sulvanite-type Cu3TaS4 in P-43m; DFT (r2SCAN); equilibrium volume at 300 K: 21.03 A^3/atom; crystal density (300 K): 4.93 g/cc; static-lattice bulk modulus: 42 GPa; incompressibility at 0 K: 42 GPa; incompressibility at 300 K: 40 GPa; Cp at 300 K: 183.2 J/(mol K)
Ag2HgGeS4 in I-42m; DFT (r2SCAN); equilibrium volume at 300 K: 23.30 A^3/atom; crystal density (300 K): 5.50 g/cc; static-lattice bulk modulus: 61 GPa; incompressibility at 0 K: 60 GPa; incompressibility at 300 K: 59 GPa; Cp at 300 K: 184.8 J/(mol K); vs lab value: Ag2HgGeS4 (orthorhombic): density = 5.629 g/cm³ (X-ray density)